Calculated properties

gadolinium aluminate (space group C2/m, No. 12)
functional: SevenNet-l3i5 (machine-learned potential)
cell volume V (Z = 4): 247.0 Å³

mercury thallium telluride (HgTl2Te) (space group R-3m, No. 166)
functional: r2SCAN+rVV10
unit cell volume (hexagonal axes, 12 atoms): 385.1 Å³

Hf3Au4 (space group I4/mmm)
functional: r²SCAN
unit cell volume (14 atoms): 264.2 Å³

AuInSe2 (space group R-3m)
functional: r²SCAN
unit-cell volume (hexagonal axes): 330.8 Å³
number of formula units Z: 3

Ti3ZrO8 (space group P-42m)
functional: PBEsol+U
volume of the conventional unit cell: 121.2 Å³
number of atoms in the cell: 12

Zr4FeNiBi2 (space group Pm)
functional: r²SCAN
cell volume V (8 atoms): 167.3 Å³
volume per atom: 20.91 Å³

BaSrBiTaO6 (space group R3, No. 146)
functional: HSE
unit cell volume (hexagonal axes, 30 atoms): 460.2 Å³
volume per atom: 15.34 Å³

indium aluminum phosphide (In2AlP3) (space group Cm, No. 8)
functional: HSE
unit-cell volume: 248.4 Å³
number of formula units Z: 2

Bi2Mo3O12 (space group P21/c)
functional: LAK
remark: it relaxed far from the starting structure
volume of the unit cell (Z = 4): 1021 Å³
volume per atom: 15.02 Å³

lithium copper platinum oxide (Li2CuPtO4) (space group P2/m, No. 10)
functional: r2SCAN+U
cell volume (Z = 1): 76.72 Å³

intermetallic NiCu2Zn3 (space group P-3m1, No. 164)
functional: r²SCAN
unit-cell volume (Z = 1): 72.78 Å³

Cd5ZnS4Se2 (space group Pmm2, No. 25)
functional: GGA-PBEsol
volume of the unit cell (Z = 1): 297.4 Å³

Li2GaPTe (space group P4/mmm, No. 123)
functional: GGA-PBE
unit cell volume: 102.4 Å³
number of formula units Z: 1
volume per atom: 20.48 Å³

CuBe2GaSe4 (space group I-4)
functional: r2SCAN+rVV10
cell volume: 305.8 Å³
number of atoms in the cell: 16

Y4Rh7As6 (space group Im-3m)
functional: r²SCAN
cell volume V: 584.8 Å³
number of atoms in the cell: 34

magnesium rhodium palladium germanide (Mg4RhPdGe2) (space group P-6m2, No. 187)
functional: r²SCAN
volume of the conventional unit cell (8 atoms): 139.8 Å³
volume per atom: 17.48 Å³